Calculated properties

formula & symmetry & functional & result \\
\hline
SiSn & P63/mmc & r2SCAN+D3(BJ)-ATM & unit cell volume (4 atoms) 88.80 Å³ \\
yttrium scandium sulfide Y$_4$Sc$_3$S$_8$ & I4/mmm, no. 139 & DFT-PBEsol & unit cell volume (30 atoms) 610.2 Å³ \\